According to HSE03, Li2CaMg3Au6 [Cmmm] has a cell volume (Z = 2) of 442.0 Å³. At the rVV10 level, ordered HgTe0.75Se0.25 [Pm] shows a cell volume of 264.0 Å³, a number of atoms in the cell of 8 and a volume per atom of 33.00 Å³. At the r²SCAN level, Pd3Pt5Ag [Imm2] shows a cell volume (18 atoms) of 275.3 Å³. At the MACE-MPA-0 (machine-learned potential) level, V6CoPd [Pm-3] shows a cell volume (8 atoms) of 104.6 Å³. At the r²SCAN level, ZnNiMnO4 [Imma] shows a cell volume of 281.7 Å³ and a number of formula units Z of 4. According to AM05, ordered HgSe0.5Te0.5 [P4/mmm] has a cell volume of 101.2 Å³ and a number of atoms in the cell of 4. At the PBEsol level, Al [Fm-3m] shows a cell volume of 64.71 Å³, a number of atoms in the cell of 4 and a volume per atom of 16.18 Å³. According to PBEsol, anti-CdI2-type Ti2O has a cell volume (3 atoms) of 35.72 Å³. At the r²SCAN level, NiAuSn8 [C222] shows a cell volume of 481.8 Å³ and a number of atoms in the cell of 20. At the r²SCAN level, BaMn2P2 [I4/mmm] shows a cell volume of 212.9 Å³ and a number of atoms in the cell of 10. According to r²SCAN, In3C [P-3m1] has a cell volume (4 atoms) of 81.84 Å³. According to EAM (force field), Ti3Co2Al [P4/mmm] has a cell volume (6 atoms) of 91.38 Å³. At the PBE level, V2O5 [Cmmm] shows a cell volume of 163.2 Å³, a number of formula units Z of 2 and a volume per atom of 11.65 Å³. At the PET-MAD-S 1.6 (machine-learned potential) level, TiWN [P31m] shows a cell volume (9 atoms) of 108.2 Å³. At the PBE level, Li2CaC6P [P3m1] shows a cell volume (Z = 1) of 124.2 Å³. According to r²SCAN, YSi5 [P-1] has a cell volume (72 atoms) of 1483 Å³ and a volume per atom of 20.60 Å³.